According to DFT-r2SCAN, Cd in an interstitial position (Cd_i) in PZT 50/50 (space group P4mm, no. 99) (remark: may include the filling of a band) has a binding energy of one added Cd atom of -4.75 eV.